crystal & space group & functional & result \\
\hline
C6Cl8O4 & P-1 & r2SCAN+D3(BJ) & unit cell volume 340.2 Å³; number of atoms in the cell 18; volume per atom 18.90 Å³ \\
hexagonal NbWAlC & P63mc & r²SCAN & unit cell volume 110.5 Å³; number of formula units Z 2; volume per atom 13.82 Å³ \\